{"formula": "CdGe2I6", "sg": "No. 164", "xc": "optB88-vdW", "conventional cell volume [Å³]": 340.4, "number of formula units Z": 1, "volume per atom [Å³]": 37.82}
{"formula": "LaNi3B", "sg": "No. 74", "xc": "PBE", "conventional cell volume (Z = 4) [Å³]": 290.2}
{"formula": "TaWMo4", "sg": "No. 12", "xc": "PBEsol", "conventional cell volume [Å³]": 188.7, "number of formula units Z": 2}
{"formula": "Mg2Bi2AsP", "sg": "No. 5", "xc": "TPSS", "conventional cell volume [Å³]": 322.0, "number of formula units Z": 2}
{"formula": "Ho2Co3C6", "sg": "No. 65", "xc": "PBE", "conventional cell volume (22 atoms) [Å³]": 202.6}
{"formula": "lanthanum tantalate (LaTaO4)", "sg": "No. 13", "xc": "r2SCAN", "conventional cell volume (12 atoms) [Å³]": 165.7}
{"formula": "BaAuCdGe2", "sg": "No. 119", "xc": "r2SCAN", "conventional cell volume (Z = 2) [Å³]": 236.6}
{"formula": "Ti6InBi", "sg": "No. 187", "xc": "MS-PBEl", "conventional cell volume (Z = 1) [Å³]": 146.7}
{"formula": "Ca3CuOsO6", "sg": "R-3c", "xc": "r2SCAN", "conventional cell volume (hexagonal axes) [Å³]": 809.8, "number of atoms in the cell": 66}
{"formula": "PdNi2Al3", "sg": "P4/mmm", "xc": "r2SCAN", "conventional cell volume (Z = 1) [Å³]": 75.45, "volume per atom [Å³]": 12.58}
{"formula": "Al2Cd", "sg": "No. 139", "xc": "r2SCAN", "conventional cell volume (6 atoms) [Å³]": 109.2, "volume per atom [Å³]": 18.20}
{"formula": "FeCo4Pd4Pt", "sg": "No. 25", "xc": "PET-OMat-S (machine-learned potential)", "conventional cell volume (Z = 1) [Å³]": 134.4}
{"formula": "TaNbW2As8", "sg": "No. 8", "xc": "r2SCAN", "conventional cell volume [Å³]": 421.9, "number of atoms in the cell": 24}
{"formula": "In4As3P", "sg": "No. 215", "xc": "PBEsol", "conventional cell volume [Å³]": 219.3, "number of formula units Z": 1}
{"formula": "Sr2LaNbO6", "sg": "No. 148", "xc": "PBEsol", "conventional cell volume (hexagonal axes) [Å³]": 449.3, "number of atoms in the cell": 30}
{"formula": "Ta2NbC3", "sg": "No. 174", "xc": "r2SCAN", "conventional cell volume [Å³]": 73.08, "number of formula units Z": 1}
{"formula": "Ni2AuGa", "sg": "No. 123", "xc": "HISS", "conventional cell volume (Z = 1) [Å³]": 51.16, "volume per atom [Å³]": 12.79}
{"formula": "rock-salt strontium telluride", "xc": "SevenNet-l3i5+D3(BJ) (machine-learned potential)", "conventional cell volume [Å³]": 290.1, "number of formula units Z": 4}
{"formula": "BaSrPt2O6", "sg": "No. 187", "xc": "r2SCAN", "conventional cell volume [Å³]": 147.8, "number of formula units Z": 1, "volume per atom [Å³]": 14.78}
{"formula": "InGaPAs", "sg": "No. 160", "xc": "PET-MAD-S 1.6 (machine-learned potential)", "conventional cell volume (hexagonal axes) [Å³]": 291.3, "number of formula units Z": 3, "volume per atom [Å³]": 24.28}
{"formula": "B2 RhGa", "xc": "PBEsol", "conventional cell volume (Z = 1) [Å³]": 26.88}
{"formula": "KSiTe2", "sg": "No. 42", "xc": "r2SCAN", "conventional cell volume [Å³]": 2459, "number of formula units Z": 16, "volume per atom [Å³]": 38.42}
{"formula": "ordered BeTe0.25S0.75", "sg": "No. 26", "xc": "HSE06", "conventional cell volume [Å³]": 514.6, "number of atoms in the cell": 32}
{"formula": "K2WBr5Cl", "sg": "I4mm", "xc": "PBE", "conventional cell volume (18 atoms) [Å³]": 575.8}